DFT results

Calculations on grumiplucite (Bi2HgS4) with r2SCAN + SOC (remark: The undoped crystal's own electrons and holes change the coefficient by 10 μV/K or more up to 10¹⁸ per cm³ at 900 K, and the second set's often at heavier doping and lower temperature too. Those values hang on the gap, and on giving electrons and holes the same relaxation time. r2SCAN usually makes a gap too narrow. HSE06 gives these bands a gap of 1.35 eV) yield an undoped electrical conductivity over relaxation time along the best-conducting direction at 600 K of 0.00029 ×10¹⁸ per Ω m s, an undoped electrical conductivity over relaxation time along the best-conducting direction at 900 K of 0.016 ×10¹⁸ per Ω m s, an undoped electrical conductivity normalised by relaxation time τ (second principal axis, 600 K) of 0.00022 ×10¹⁸ per Ω m s, an undoped electrical conductivity normalised by relaxation time τ (second principal axis, 900 K) of 0.011 ×10¹⁸ per Ω m s, a σ_3/τ (undoped, 600 K) of 0.00016 ×10¹⁸ per Ω m s and a σ_3/τ (undoped, 900 K) of 0.0076 ×10¹⁸ per Ω m s. With r2SCAN, we obtain for Zr6Ru5Al7 intermetallic (P63/mcm) a nearest-neighbour Ru–Al distance of 2.57 Å and a nearest-neighbour Zr–Ru distance of 2.86 Å. Calculations on barium samarium indium selenide (Ba2SmInSe5) (Cmc21) with HSE06 yield a high-frequency dielectric constant ε_∞ of 5.99, a RI of 2.45, a linear birefringence of 0.090, a reflectivity below the band gap of 0.176 and an α_el of 40.4 Å³ per formula unit. Calculations on calcium neptunium bromide (CaNpBr6) (C2/m) with r2SCAN+rVV10 shifted to the HSE06 gap yield a direct absorption edge (α = 1 μm⁻¹) of 3.42 eV, a calculated absorption onset energy minus bandgap of 0.48 eV, a direct absorption edge (α = 10 μm⁻¹) of 3.53 eV, a direct absorption coefficient at 589 nm of 0.00 per μm and an ideal solar cell efficiency for a 0.5 μm thick absorber with direct absorption only of 2.6 %. With r2SCAN, we obtain for Mg3Rh2Ag3 intermetallic (P-62m) an unscreened plasma energy of the conduction electrons of 5.09 eV, a lowest bare plasma energy over all polarisations of 4.61 eV, a lowest plasmon energy ħω_pl of 7.74 eV, a plasmonic figure of merit −ε′/ε″ at 633 nm of 0.55, a solar absorptivity of the opaque material of 34 % and a visible light transmission (VLT) through a 10 nm film of 32 %. Calculations on cobalt titanium selenide (CoTi2Se4) (C2/m) with r2SCAN yield a dω/dP of the highest-frequency phonon of 4.4 cm-1/GPa, a Grüneisen parameter of the highest-frequency mode of 1.01, a minimum Grüneisen coefficient of vibrational modes with wavenumbers of at least 50 cm-1 of 0.88 and a bulk modulus B of 71 GPa. Calculations on Mn7Si3O14 (P21) with r2SCAN+U yield a separation of the two highest valence bands in the VBM spin channel of 0.00 eV. Calculations on Ni2CuAl2 intermetallic (C2/c) with r2SCAN yield a nearest-neighbour Cu–Al distance of 2.47 Å and a distance between nearest nickel atoms of 2.48 Å. With r2SCAN, we obtain for SrCa3Sn2 intermetallic (Pmc21) a maximum longitudinal piezoelectric stress coefficient of 0.17 C/m2, a maximum d_33 over all directions of 4.2 pC/N, a maximum shear piezoelectric response d_shear of 7.9 pC/N, a hydrostatic charge coefficient d_h (absolute value) of 0.8 pC/N, a highest longitudinal piezoelectric coefficient g of 18.7 mV m/N and a largest squared electromechanical coupling coefficient for thickness vibration of 0.2 %. Calculations on a Co2Si(001)/RbSmO2(0001) Schottky contact with r2SCAN+rVV10 with HSE06 band edges (remark: this method failed a lab check: a barrier's change between two metals on one substrate; 4f levels left out) yield an n-type Schottky barrier of 4.21 eV and a p-type Schottky barrier of 0.673 eV. With HSE06, we obtain for Magnéli phase O15V8 a calculated smallest valence-to-conduction band separation at the same k-point of 1.03 eV. With r2SCAN, we obtain for scandium zirconium nitride (Sc4ZrN2) (R-3m) a D_calc of 4.07 g/cm^3, a decomposition energy ΔE_d (compound minus competing phases) of 75 meV atom⁻¹, an E_coh of 5.67 eV/atom and a DOS at the Fermi level of 0.44 per eV per atom. With GW (G₀W₀@r2SCAN), we obtain for Al2Si2AsP (Cm) a calculated electronic band gap of 1.7 eV. With r2SCAN+rVV10, we obtain for CsMnZrSe3 (Cmcm) a DOS at E_F of 0.29 per eV per atom. With r2SCAN, we obtain for the (101) facet of titanium iridium germanide (TiIrGe) (Pnma) (Ge termination above Ti) an electron work function of 4.2 eV. Calculations on calcium tungsten oxide (Ca2W3O8) (Cm) with r2SCAN yield a refractive index with the optical electric field at polar angle 73° from the z-axis and azimuthal angle 0° from the x-axis of 1.953, a refractive index with the optical electric field at polar angle 17° from the z-axis and azimuthal angle 180° from the x-axis of 2.522 and a n_b of 2.634. Calculations on sodium copper oxide (Na5CuO4) (C2/m) with r2SCAN yield a D_calc of 2.935 g/cm^3, a mean nearest-neighbor separation of 2.067 Å, a lattice parameter a of 5.402 Å, a unit-cell parameter b of 9.961 Å, a c-axis length of 5.417 Å and a β (conventional cell) of 109.8 deg. Calculations on indium bismuth telluride (In2BiTe) (R-3m) with r2SCAN+rVV10 yield a volume of 30 Å3/atom. With r2SCAN, we obtain for strontium tin germanide (Sr8Sn2Ge) (C2/m) a N_4d(E_F) of Sr in states/(eV·Sr atom) of 0.33, a N_5s(E_F) of Sn in states/(eV·Sn atom) of 0.018, a N_5p(E_F) of Sn in states/(eV·Sn atom) of 0.17, a N_4s(E_F) of Ge in states/(eV·Ge atom) of 0.009 and a N_4p(E_F) of Ge in states/(eV·Ge atom) of 0.26. With r2SCAN, we obtain for O13Pb4Sb2Zr2 (Imm2) a m*_h,∥c of 1.1 mₑ, an a-axis hole effective mass of 1.6 mₑ and a hole effective mass along b of 1.8 mₑ. Calculations on Br3ClI (P1) with r2SCAN+rVV10 yield an electron occupation of the 5p subshell per iodine atom of 4.4, a centroid of the occupied I 5p PDOS (E_VBM = 0) of -2.61 eV, an electron occupation of the 4p subshell per bromine atom of 5.1, a centroid of the occupied Br 4p PDOS (E_VBM = 0) of -2.13 eV, an electron occupation of the 3p subshell per chlorine atom of 5.2 and a centroid of the occupied Cl 3p PDOS (E_VBM = 0) of -2.90 eV. With r2SCAN, we obtain for antimony on the selenium site (site 2 of 4) in tantalum tungsten molybdenum selenide (Ta2WMoSe8) (P-6m2) (1 in 32) (remark: doubtful: it includes the strain energy of another functional's geometry) a substitution energy of 2.2 eV. With r2SCAN, we obtain for a neutral tin vacancy in half-Heusler CoSnTa (Sn-rich) an unrelaxed defect formation energy of 5.81 eV. Calculations on a MgF2(100)/MgSb2O6(100) junction with r2SCAN+rVV10 with HSE06 band edges yield a valence band offset (MgF2 relative to MgSb2O6) of -2.47 eV and a conduction band offset (MgF2 relative to MgSb2O6) of 3.89 eV.